Compound & Symmetry & System & Functional & Result \\
\hline
KCoSbF6 & P3 & - & r²SCAN+U & electron effective mass in the ab plane 42 m_e; effective electron mass in the c direction 7.3 m_e \\
RbTbCdTe₃ & Cmcm, no. 63 & - & r²SCAN+rVV10 & electric field gradient Vzz at Rb -0.49 ×10²¹ V/m²; asymmetry parameter of the electric field gradient at Rb 0.17; absolute value of the nuclear quadrupole coupling constant of rubidium 1.57 MHz; highest NQR transition frequency for Rb 0.790 MHz; electric field gradient Vzz at Cd -4.89 ×10²¹ V/m²; asymmetry parameter of the electric field gradient at Cd 0.51 \\
copper(I) dicyanamide (CuC₂N₃) & Cmcm, no. 63 & - & HSE06+D3(BJ) & calculated max. energy gap near EF 3.761 eV; calculated energy gap between occupied and unoccupied states 3.761 eV \\
BaLaCuTe₂Se & Cmcm, no. 63 & - & r²SCAN+rVV10 & electric field gradient Vzz at Te 15.4 ×10²¹ V/m²; asymmetry parameter of the electric field gradient at Te 0.32; electric field gradient Vzz at Se 13.1 ×10²¹ V/m²; asymmetry parameter of the electric field gradient at Se 0.80 \\
Na₃Sr & Immm, no. 71 & - & r²SCAN & C44 2.9 GPa; C55 7.2 GPa; C66 6.6 GPa \\
Sr2AgAs & Fm-3m & - & r²SCAN+rVV10 & shortest Sr–Ag bond length 3.29 Å; shortest Sr–As bond length 3.29 Å \\
ScHfCoIr & F-43m & (100) surface, ending in half a plane of CoIr over ScHf & r²SCAN & surface energy 2.4 J m-2 \\
SrLaIr₂Ge₄ & Amm2, no. 38 & (010) face, t_film = 4.4 Å & HSE & calculated band gap Eg 0.0 eV \\